Ba$_3$IrO$_6$ (space group R$\bar{3}$) by r2SCAN → bulk modulus 75 GPa
CdHgSeS (space group R3m), 1 + 1 superlattice by SCAN+rVV10 → volume 21.7 Å³ per atom
Mn$_2$ZrO$_6$ (space group C2/m) by HSE06 → sizes of the largest moments within atomic spheres (Mn) 2.55 μB
KPdPS$_4$ (space group P4$_2$/mnm), (112) face, S-terminated, with a half-occupied layer of P and 2 S beneath by r2SCAN+rVV10 → filled surface states above valence top 0.94 eV, empty surface states below conduction bottom 0.44 eV, tensile surface stress averaged over directions 0.1 N/m
SrMg$_4$Ir$_2$ (space group P4$_2$/mnm) by r2SCAN (remark: metallic, and in good metals electrons carry most of the heat) → bulk over shear modulus 2.34, longitudinal sound speed 4.08 km/s, transverse sound speed 2.13 km/s, mean sound speed 2.38 km/s, Debye temperature 259 K, minimum lattice thermal conductivity 0.62 W/(m K)
Y$_2$Ag$_7$O$_2$Br$_7$Cl$_2$ (space group P4/nmm) by r2SCAN → volume 22.1 Å³ per atom
Sc6SbAs2P3 (space group C2/m) by r2SCAN (remark: metallic, and in good metals electrons carry most of the heat) → bulk over shear modulus 1.56, longitudinal sound speed 6.31 km/s, transverse sound speed 3.70 km/s, mean sound speed 4.11 km/s, Debye temperature 447 K, minimum lattice thermal conductivity 1.0 W/(m K)
NiPd2 (space group Immm), j: 0.1, double counting: fixed, bands: pbesol, kelvin: 600 by PBEsol+DMFT at 600 K with J = 0.1 eV and a fixed double counting → magnetic ions' share of the states at the poorer edge of the gap by DMFT, taken as 0 if there is no gap or a wide band sets it 0.00 %
CaCu$_2$Zn$_4$ (space group I4/mmm) by r2SCAN → mean Bader charge (Ca) 1.31 e, mean Bader charge (Cu) -0.22 e, mean Bader charge (Zn) -0.22 e
ZnMoF$_6$ (space group R$\bar{3}$) by r2SCAN+U → magnetisation 0.22 T
CdAlSbS (space group R3m) by PBEsol → elastic constant C33 100.9 GPa, elastic constant C44 19.65 GPa, Poisson's ratio (Hill average) 0.311, longitudinal speed of sound in a polycrystal 4.351 km/s, transverse speed of sound in a polycrystal 2.278 km/s, elastic Debye temperature 253.4 K
Ta$_3$Te (space group Pm$\bar{3}$n) by PBEsol → density of states within about 0.4 eV of the Fermi level 0.507 states/eV per atom
BaLa2S4 (space group Pnma) by r2SCAN+rVV10 (remark: without LO-TO splitting) → top optical phonon 304 cm⁻¹
I-42d CuBS2(101) on Pnma GeSe(100) by r2SCAN+rVV10 with HSE06 band edges → valence offset (film less substrate) -0.33 eV, conduction offset (film less substrate) 1.07 eV
HgZn$_2$Se$_3$ (space group Cc), Se$_{\mathrm{Hg}}$ by r2SCAN+rVV10 with HSE06 band edges (remark: further charges may be stable) → zero phonon line (electron capture at charge +1) 1.04 eV, relaxation energy (electron capture at charge +1) 0.51 eV, mean phonon energy (electron capture at charge +1) 19 meV, classical barrier to nonradiative capture (electron capture at charge +1) 0.14 eV, emission peak if radiative (electron capture at charge +1) 0.53 eV, emission width at 300 K (electron capture at charge +1) 0.39 eV
K$_6$AlP$_3$ (space group P2$_1$/m) by r2SCAN+rVV10 → electron density of states mass 0.29 m_e, effective density of conduction states at 300 K 3.9e+18 per cm³, distance to the next conduction band 0.74 eV, hole mass 2.0 m_e, hole density of states mass 2.2 m_e, effective density of valence states at 300 K 8e+19 per cm³
hexagonal La2O3 (space group P-3m1), interstitial O by PBE0 → transition level above valence band (0/-2) 2.67 eV
LuZr$_4$ (space group I4/m), in the ScZr$_4$ lattice by PBEsol → density of states within about 0.2 eV of the Fermi level 1.390 states/eV per atom, Drude plasma energy (mean over directions) 5.001 eV, Drude plasma energy (in the basal plane) 5.001 eV, resistivity times mean free path, ρλ (mean over directions) 8.130 10⁻¹⁶ Ω m², resistivity times mean free path, ρλ (in the basal plane) 8.262 10⁻¹⁶ Ω m²
VSb$_4$ (space group C2/c) by HSE06 (remark: doubtful: it relaxed to a cell whose proportions differ from the given one's by over 8%) → volume 29.0 Å³ per atom
TiCrRhZn (space group F$\bar{4}$3m) by r2SCAN → shear modulus 85.4 GPa, Young's modulus 219 GPa, Poisson ratio 0.28, density 7.91 g/cm³, hydrostatic bulk modulus 165 GPa, universal anisotropy index 0.69
In2AlN3 (space group Cmc21), Mg on In's site by HSE06 (remark: further charges may be stable) → transition level above valence band (0/-1) 0.31 eV, transition level below conduction band (0/-1) 1.75 eV
La3AgGeS7 (space group P63) by r2SCAN → elastic constant (C11) 107 GPa, elastic constant (C12) 36.9 GPa, elastic constant (C13) 47.1 GPa, elastic constant (C33) 109 GPa, elastic constant (C44) 33.8 GPa
alpha-Li$_3$BN$_2$, holes by r2SCAN + SOC → highest power factor over relaxation time (300 K) 23 ×10¹⁰ W/(m K² s), highest power factor over relaxation time (600 K) 42 ×10¹⁰ W/(m K² s), highest power factor over relaxation time (900 K) 59 ×10¹⁰ W/(m K² s)
Tl$_3$Sc$_2$SbSe$_6$ (space group C2/m) by r2SCAN+rVV10 → mean Bader basin volume (Tl) 29.5 Å³, mean Bader basin volume (Sc) 11.1 Å³, mean Bader basin volume (Sb) 21.4 Å³, mean Bader basin volume (Se) 31.1 Å³
BaHgS$_2$ (space group Pmc2$_1$), (101) face by r2SCAN → surface energy 0.49 J/m²
Na$_3$Ca$_2$BiO$_6$ (space group Fddd) by r2SCAN → rms displacement along one axis at 298 K (Na) 0.110 Å, rms displacement along one axis at 298 K (Ca) 0.077 Å, rms displacement along one axis at 298 K (Bi) 0.062 Å, rms displacement along one axis at 298 K (O) 0.082 Å
hexagonal NbSe$_2$(0001)/orthorhombic LiC(011), coincidence cell 3 by r2SCAN+rVV10 → shortest distance across 2.84 Å, interface dipole 0.668 eV
Ba$_2$CuAg (space group Pmc2$_1$) by r2SCAN → states at the Fermi level 0.62 per eV per atom
monoclinic C3H8AgN5S3 (space group C2/c, #15) by r2SCAN+rVV10 → electrons per atom (filled shells, Ag 4d) 9.9, band centre from the valence band top (filled shells, Ag 4d) -2.65 eV, electrons per atom (filled shells, C 2p) 2.0, band centre from the valence band top (filled shells, C 2p) -5.57 eV, electrons per atom (filled shells, N 2p) 4.0, band centre from the valence band top (filled shells, N 2p) -5.60 eV
Zr$_6$In$_2$C (space group P4/mmm) by r2SCAN → electrons per atom (filled shells, Zr 4d) 3.0, band centre from the Fermi level (filled shells, Zr 4d) -1.86 eV, electrons per atom (filled shells, In 5s) 1.1, band centre from the Fermi level (filled shells, In 5s) -6.40 eV, electrons per atom (filled shells, In 5p) 2.5, band centre from the Fermi level (filled shells, In 5p) -2.39 eV
LaEu$_3$V$_4$O$_{16}$ (space group C222) by r2SCAN → magnetisation 0.61 T
Sr$_5$As$_3$ (space group P6$_3$/mcm) by r2SCAN+rVV10 → electrons outside the atoms per formula unit 0.38